Simulation summary

ordered Sr0.5Ca0.5Pd (space group Amm2) | r2SCAN | E above hull: 16 meV/atom | energy of cohesion: 3.64 eV atom⁻¹ | DOS(EF): 0.29 per eV per atom | unrenormalised electronic heat capacity coefficient: 1.38 mJ/(mol K²) | density: 5.61 g/cm³
TaRhCoZn (space group F-43m), +2.4% biaxial strain in the (110) plane | PBEsol+DMFT | Sommerfeld coefficient γ: 12.544 mJ/(mol K²)